Calculated properties

[r²SCAN with HSE06 band edges] La2Si2O7 (P1), interstitial O (remark: further charges may be stable): ZPL position for electron capture by a center of charge 0 = 3.22 eV, classical ΔE_b for nonradiative electron capture at charge 0 = 0.00 eV
[r²SCAN+rVV10 with HSE06 band edges] SrTe(100) covered by SrO(100): ΔE_v (SrO relative to SrTe) = -1.53 eV, ΔE_c (SrO relative to SrTe) = 1.05 eV
[r²SCAN+U] iron ruthenium oxide (FeRuO4) (P2_1/c), at 300 K: 50% thermal conductivity accumulation frequency = 86 cm-1, 90% thermal conductivity accumulation frequency = 205 cm-1
[r2SCAN] calcium lanthanum nitride (CaLa4N4) (I4/m): lattice parameter a = 8.329 Å, c-axis length = 5.323 Å, crystal density = 5.861 g/cm^3, average nearest-neighbor distance = 2.462 Å, minimum interatomic distance = 2.439 Å
[r2SCAN] lanthanum cerium copper nitride (LaCe2CuN4) (Cmcm): electric field gradient V_zz at Cu = 3.28 ×10²¹ V/m², η_Q(Cu) = 0.91, unsigned quadrupole coupling constant (QCC) of Cu = 17.4 MHz, max. NQR freq. (Cu) = 9.83 MHz
[HSE06+BSE] YFCl2 (C2/c): binding energy of the lowest zero-momentum exciton = 0.890 eV, optical gap (lowest bright exciton) = 5.471 eV, n_BSE(589 nm) = 1.968
[MACE-MPA-0 (machine-learned potential)] titanium iron cobalt silicide (TiFeCoSi) (F-43m), +1.5% biaxial strain in the (001) plane: volume per atom = 12 A^3/atom
[r2SCAN] Zr5Ni2Rh intermetallic (I4/mcm): distance between nearest nickel atoms = 2.37 Å, d_NN(Zr–Ni) = 2.57 Å, d_NN(Zr–Rh) = 2.80 Å
[HSE06] AgPbF6 (P-1): calculated E_gap = 2.8 eV
[r²SCAN+rVV10] potassium silver tin chloride (K2AgSnCl8) (P-1): volume per atom = 28 A^3/atom
[r²SCAN+U] strontium nickel rhodium oxide (Sr3NiRhO6) (R-3c): bulk modulus K = 120 GPa
[r2SCAN] wurtzite-stannite Cu2HgSiS4 (remark: signs depend on the cell's orientation): electronic part of the linear electro-optic coefficient r33 = 1.67 pm/V, electronic part of the linear electro-optic coefficient r51 = -1.28 pm/V, electronic part of the linear electro-optic coefficient r13 = -1.33 pm/V, electronic part of the linear electro-optic coefficient r23 = -0.06 pm/V, electronic part of the linear electro-optic coefficient r42 = -0.05 pm/V
[PBEsol] KRb5Au2Br4 (C2/m): mean electronic dielectric constant ε_∞ = 2.971, polarization-averaged long-wavelength refractive index = 1.724
[r²SCAN+U and HSE06] Mg3Cr2Si3O12 (Ia-3d): frequency of the strongest IR mode = 841 cm-1, IR intensity of the most intense mode = 4403 km/mol, summed IR intensity ΣI_IR = 15945 km/mol, highest LO frequency of the IR-active modes = 1030 cm-1
[r²SCAN+U+rVV10] C4H14N2O10Te2V2 (P21/c): electron mass parallel to the c-axis = 6.7 m_0, effective mass of electrons along the crystallographic b axis = 16 m_0
[r²SCAN+SOC] Cu3PS4 (I-42m), p-type conduction (remark: The undoped crystal's own electrons and holes change the coefficient by 10 μV/K or more up to 10¹⁸ per cm³ at 900 K, and the second set's often at heavier doping and lower temperature too. Those values hang on the gap, and on giving electrons and holes the same relaxation time. r2SCAN usually makes a gap too narrow. HSE06 gives these bands a gap of 2.11 eV): maximum PF/τ at 300 K = 50 ×10¹⁰ W/(m K² s), maximum PF/τ at 600 K = 89 ×10¹⁰ W/(m K² s), maximum PF/τ at 900 K = 100 ×10¹⁰ W/(m K² s)